Bi3 Pd5 in P6$_3$/mcm was studied in PBE, where its unit cell volume equals 332.0 Å³ and its number of formula units Z equals 2.
Within optB88-vdW, tetraindium tritelluride in R$\bar{3}$m is found to have a unit cell volume (hexagonal axes) of 677.3 Å³ and a number of formula units Z of 3.
cubic strontium titanate in Pm$\bar{3}$m was studied in SevenNet-l3i5 (machine-learned potential), where its unit cell volume (5 atoms) equals 61.34 Å³ and its volume per atom equals 12.27 Å³.
CsPbI2Br in P4/mmm was studied in LDA, where its unit cell volume equals 219.7 Å³ and its number of formula units Z equals 1.
Within PBEsol, Ga1 In5 P6 in P3m1 is found to have a unit cell volume of 294.0 Å³, a number of atoms in the cell of 12 and a volume per atom of 24.50 Å³.
ordered Hf$_{0.5}$Zr$_{1.5}$Pt in P4mm was studied in HSE06, where its unit cell volume equals 118.4 Å³ and its number of atoms in the cell equals 6.
Al1 As2 Ga3 In2 P4 in C2 was studied in HSE06, where its unit cell volume (24 atoms) equals 549.8 Å³ and its volume per atom equals 22.91 Å³.
Within PBEsol, V7Ru in P4/mmm is found to have a unit cell volume of 103.4 Å³ and a number of formula units Z of 1.
Within r2SCAN, Ge2 Ni3 Pt1 in P4mm is found to have a unit cell volume of 77.65 Å³, a number of formula units Z of 1 and a volume per atom of 12.94 Å³.
Zn4GeAs4 in P1 was studied in r2SCAN, where its unit cell volume (27 atoms) equals 574.8 Å³.
Ca2 Ge3 Pd4 in Cmce was studied in r2SCAN, where its unit cell volume (Z = 4) equals 647.3 Å³.
Pb9TiO11 in P4 was studied in r2SCAN+rVV10, where its unit cell volume equals 380.5 Å³, its number of atoms in the cell equals 21 and its volume per atom equals 18.12 Å³.
Within r2SCAN, NaErSe2 in R-3m is found to have a unit cell volume (hexagonal axes) of 300.1 Å³ and a number of formula units Z of 3.
Ni3 Sn4 in C2/m was studied in PBEsol, where its unit cell volume equals 244.6 Å³ and its number of atoms in the cell equals 14.
Within PBE, Ga2 N7 Sc5 in R$\bar{3}$m is found to have a unit cell volume (hexagonal axes) of 463.1 Å³, a number of atoms in the cell of 42 and a volume per atom of 11.03 Å³.
Cu2 Si1 in P$\bar{6}$2m was studied in r2SCAN, where its unit cell volume equals 108.4 Å³ and its number of formula units Z equals 3.
Within PBE, As2 Ni1 Rb2 in Cmcm is found to have a unit cell volume (Z = 4) of 598.2 Å³.
B1 N1 Ni1 P1 in P$\bar{6}$m2 was studied in rev-vdW-DF2, where its unit cell volume equals 54.75 Å³ and its number of atoms in the cell equals 4.
Within SevenNet-l3i5 (machine-learned potential), Rb4WO5 in I4 is found to have a unit cell volume (20 atoms) of 430.1 Å³.
Al3 As7 Ga2 In2 in I$\bar{4}$m2 was studied in PBEsol, where its unit cell volume (28 atoms) equals 679.2 Å³.
Ga2 Mg3 O6 in R3m was studied in HSE06, where its unit cell volume (hexagonal axes) equals 364.5 Å³, its number of atoms in the cell equals 33 and its volume per atom equals 11.05 Å³.
Within r2SCAN, Mn2N in P63/mmc is found to have a unit cell volume of 51.53 Å³ and a number of formula units Z of 2.
CdSnO2 in P4mm was studied in vdW-DF-cx (remark: doubtful: it relaxed to a cell whose proportions differ from the given one's by over 8%), where its unit cell volume equals 65.66 Å³ and its number of formula units Z equals 1.
Au1 La2 Ni4 Si3 in P$\bar{4}$m2 was studied in r2SCAN, where its unit cell volume (Z = 1) equals 167.4 Å³ and its volume per atom equals 16.74 Å³.